Simulation summary

Q: What does r2SCAN give for NiPdSi2 (No. 31)?
A: The bulk modulus B0 is 170 GPa.

Q: What does r2SCAN give for Mg5In6Ga (No. 71)?
A: The bulk modulus B0 is 48 GPa.

Task: estimate the r2SCAN result for Ti2Ga (No. 63).
Answer: bulk modulus B0 114 GPa

Task: estimate the r2SCAN result for Sc5CoGa4 (P4/mmm).
Answer: bulk modulus B0 87 GPa

Task: estimate the r2SCAN result for Sc4C2BiAs (No. 187).
Answer: bulk modulus B0 101 GPa

Task: estimate the r2SCAN result for Mn3Ti3S8 (No. 166).
Answer: bulk modulus B0 79 GPa

Q: What does r2SCAN give for K2Ra2BaO4 (No. 166)?
A: The bulk modulus B0 is 45 GPa.

Task: estimate the r2SCAN result for MgZn4Be3Te8 (P-4).
Answer: bulk modulus B0 51 GPa

Q: What does PET-OMat-S (machine-learned potential) give for PbSi5 (No. 11)?
A: The bulk modulus B0 is 68 GPa.

Task: estimate the PBEsol result for TiMnPt2 (I4/mmm).
Answer: bulk modulus B0 209 GPa

Task: estimate the r2SCAN result for YAg2ScO4 (No. 164).
Answer: bulk modulus B0 123 GPa

Task: estimate the PET-OMAD-S (machine-learned potential) result for AlSb (P63/mmc).
Answer: bulk modulus B0 67 GPa
In the lab, AlSb (zincblende, F-43m) shows a bulk modulus of 58 GPa.

Task: estimate the r2SCAN result for Ta6NiSn2 (P-62m).
Answer: bulk modulus B0 185 GPa

Task: estimate the r2SCAN result for CoNi3Se4 (No. 215).
Answer: bulk modulus B0 52 GPa

Q: What does r2SCAN give for ordered Hf0.5Zr0.5As (No. 164)?
A: The bulk modulus B0 is 130 GPa.

Task: estimate the r2SCAN result for ScPd4Sb (No. 12).
Answer: bulk modulus B0 148 GPa